SbAs<sub>3</sub>Se<sub>6</sub> in P2<sub>1</sub>/m, -0.8% uniaxial strain along [100] by rev-vdW-DF2 -> mean electron effective mass 0.20 m_e
Ga<sub>2</sub>B<sub>2</sub>N<sub>3</sub>P in R3m by r2SCAN -> mean electron effective mass 0.27 m_e